Calculated properties

According to r2SCAN+rVV10, amorphous Si70Al13Zr9Y8 oxynitride with 38% N (remark: a learned potential made the glass; this method failed its lab check; its conductivities tend to be low) has a κ at 300 K in the Allen-Feldman model of 0.996 W/m·K and a thermal diffusivity α at 300 K of 0.479 mm²/s. According to HSE06, Ta3Mo5 in P4/mmm has a minimum optical phonon frequency ω_min at the Γ point (imaginary modes negative) of 60.51 cm⁻¹. According to PBEsol, InBi in I4/m has a lattice constant a of 12.12 Å, a lattice constant c of 3.204 Å, a mass density of 9.133 g/cm^3 and a ⟨d_NN⟩ of 3.147 Å. According to r2SCAN+rVV10, Cr(110) deposited on thortveitite-type Sc2Si2O7(110) (remark: this method failed a lab check: a work of adhesion's change between two substrates) has an interfacial work of separation of 1.49 J/m2, an adhesion energy W_ad (capped at twice the metal's surface energy) of 1.49 J/m2 and a contact angle θ of 122 deg.